[DFT-HSE06] INO3 in P21, #4: theoretical E_g (direct) = 2.89 eV
[DFT-HSE06] O4Rb3Ta in P213, #198: theoretical E_g (direct) = 5.27 eV